| Formula | Space group | System | Functional | Isomer shift against CaSnO3 or SnO2 (Sn) [mm/s] | Quadrupole splitting (Sn) [mm/s] | Field gradient Vzz (Sn) [×10²¹ V/m²] | Field gradient's asymmetry (Sn) |
|---|---|---|---|---|---|---|---|
| SnCr₈Cu₃S₁₆ | No. 160 | Sn-119 Moessbauer spectrometry | r2SCAN | 1.57 | 0.07 | -0.88 | 0.00 |